TM run on Mg6AlSn (Amm2) finished: unit-cell volume = 337.7 Å³, number of formula units Z = 2
r²SCAN run on Mn6Bi2P (P-62m) finished: unit cell volume (Z = 1) = 157.6 Å³
PBEsol+D3 run on AlBNAs (R3m) finished: unit cell volume (hexagonal axes) = 147.3 Å³, number of formula units Z = 3
r²SCAN+rVV10 run on Li5RhIr4 (P-6m2) finished: cell volume V = 131.1 Å³, number of formula units Z = 1